Formula & Symmetry & Functional & Result \\
\hline
Sr2Fe3NiAs4 & Ccce & r²SCAN & cell volume (Z = 4) 777.6 Å³; volume per atom 19.44 Å³ \\
La₂LuO₆Y & No. 6 & MACE-MPA-0 (machine-learned potential) & cell volume V (10 atoms) 149.2 Å³ \\
AlF₆Ir & No. 148 & vdW-DF2 & unit cell volume (hexagonal axes, 24 atoms) 288.1 Å³ \\
AgIn₂Pt & No. 123 & r²SCAN & volume of the conventional unit cell 74.60 Å³; number of atoms in the cell 4; volume per atom 18.65 Å³ \\